Calculated properties

According to r²SCAN, Ac3AsBi2 in P-3m1, no. 164 has a magnetic moment of 0.00 μB/formula unit. According to r²SCAN, Be2Ge2Zr in P-3m1, no. 164 has a magnetic moment of 0.00 μB/formula unit. At the r2SCAN+rVV10 level, ε-O5PV in Cc, no. 9 shows a magnetic moment of 0.00 μB/formula unit. According to HISS, CuO3Si in Pmma, no. 51 (remark: not the ground state) has a magnetic moment of 1.0 μB/formula unit. According to r²SCAN, CuSn2Y in Cmcm, no. 63 has a magnetic moment of 0.00 μB/formula unit. According to r2SCAN+rVV10, BInSc in P-3m1, no. 164 has a magnetic moment of 0.37 μB/formula unit. According to r2SCAN+rVV10, Co6Fe in R-3, no. 148 has a magnetic moment of 13.54 μB/formula unit. According to PBEsol+SOC, Co2NbNi in R-3m, no. 166 has a magnetic moment of 0.47 μB/formula unit.